First-principles data

[r2SCAN meta-GGA] Zn2Ca (No. 74): Ca-projected mean phonon frequency = 157 1/cm, Zn-projected mean phonon frequency = 119 1/cm
[r2SCAN meta-GGA] InAsO4·H2O (No. 2): In-projected mean phonon frequency = 166 1/cm, H-projected mean phonon frequency = 1657 1/cm, As-projected mean phonon frequency = 332 1/cm, O-projected mean phonon frequency = 455 1/cm
[r2SCAN+U] MnBi2CaO6 (No. 146): Ca-projected mean phonon frequency = 263 1/cm, Bi-projected mean phonon frequency = 93 1/cm, Mn-projected mean phonon frequency = 327 1/cm, O-projected mean phonon frequency = 380 1/cm
[r2SCAN meta-GGA] LaYO4 (No. 8): La-projected mean phonon frequency = 151 1/cm, Y-projected mean phonon frequency = 182 1/cm, O-projected mean phonon frequency = 385 1/cm
[r2SCAN meta-GGA] γ′-PtFe3N: Fe-projected mean phonon frequency = 197 1/cm, Pt-projected mean phonon frequency = 96 1/cm, N-projected mean phonon frequency = 541 1/cm
[r2SCAN+rVV10] Bi2Ba2O2Se3 (No. 12): Ba-projected mean phonon frequency = 98 1/cm, Bi-projected mean phonon frequency = 86 1/cm, O-projected mean phonon frequency = 357 1/cm, Se-projected mean phonon frequency = 111 1/cm
[r2SCAN+U] NiMg2O3 (No. 71): Mg-projected mean phonon frequency = 348 1/cm, Ni-projected mean phonon frequency = 233 1/cm, O-projected mean phonon frequency = 444 1/cm
[r2SCAN+rVV10] tetragonal BiOCl (P4/nmm): Bi-projected mean phonon frequency = 100 1/cm, O-projected mean phonon frequency = 392 1/cm, Cl-projected mean phonon frequency = 153 1/cm
[r2SCAN meta-GGA] Ga5Ba6O (No. 167): Ba-projected mean phonon frequency = 74 1/cm, Ga-projected mean phonon frequency = 114 1/cm, O-projected mean phonon frequency = 209 1/cm
[r2SCAN meta-GGA] Sc2BaF8 (No. 12): Ba-projected mean phonon frequency = 110 1/cm, Sc-projected mean phonon frequency = 281 1/cm, F-projected mean phonon frequency = 296 1/cm
[r2SCAN+rVV10] lithium guanidinate (CH4LiN3) (No. 14): Li-projected mean phonon frequency = 417 1/cm, C-projected mean phonon frequency = 962 1/cm, N-projected mean phonon frequency = 616 1/cm, H-projected mean phonon frequency = 1735 1/cm
[r2SCAN meta-GGA] IrSbTe (No. 198): Ir-projected mean phonon frequency = 140 1/cm, Sb-projected mean phonon frequency = 163 1/cm, Te-projected mean phonon frequency = 157 1/cm